First-principles data

r²SCAN predicts that ordered Cu3Sn0.5Ge0.5(001) (Pmm2, orthorhombic) (remark: on the CuGe side of (001), nearest to Cu) has a barrier to splitting adsorbed CO2 in r2SCAN of 1.28 eV, a barrier to splitting gaseous CO2 in r2SCAN of 1.161 eV, an energy of CO2's fragments side by side in r2SCAN of 0.79 eV and a transition-state energy for splitting CO2 in r2SCAN of 1.16 eV.